Calculated properties

At the r2SCAN level, Y15WO32 (space group Cm) (remark: the magnetic order is undecided) shows a magnetic moment per formula unit of 1.00 μB. At the r2SCAN level, tetragonal lanthanum carbide (space group I4/mmm) shows a magnetic moment per formula unit of 0.00 μB. According to rev-vdW-DF2, AlCoMn2 (space group F-43m) has a magnetic moment of 6.60 μB per formula unit. At the r²SCAN+rVV10 level, Zr2Te5 (space group Pmma) shows a total spin moment per formula unit of 0.00 μB.